DFT results

HfZr2TiN4 (P-6m2)
functional: PBEsol+DMFT
Sommerfeld coefficient: 5.816 mJ/(mol K²)

tetragonal dichromium carbide (Cr₂C) (I4/mcm)
functional: PBEsol+DMFT
Sommerfeld coefficient: 7.470 mJ/(mol K²)

tetragonal Ti₆Nb₂PdPt₃ (I4mm)
functional: PBEsol+DMFT
Sommerfeld coefficient: 40.84 mJ/(mol K²)

monoclinic CoNi₃Cu₃ (Cm)
functional: PBEsol+DMFT
Sommerfeld coefficient: 82.18 mJ/(mol K²)

trigonal Cu₄SSeTe₂ (P3m1)
functional: PBEsol+DMFT
Sommerfeld coefficient: 12.520 mJ/(mol K²)

Mg4Co2Zn3Cd3 (R-3m), 1 + 1 superlattice
functional: PBEsol+DMFT
Sommerfeld coefficient: 27.01 mJ/(mol K²)

hexagonal Y₃Ni₂ZnAl₃ (P6̄2m)
functional: PBEsol+DMFT
Sommerfeld coefficient: 13.275 mJ/(mol K²)

tetragonal Ir₂RhCu (P4mm)
functional: PBEsol+DMFT
Sommerfeld coefficient: 7.224 mJ/(mol K²)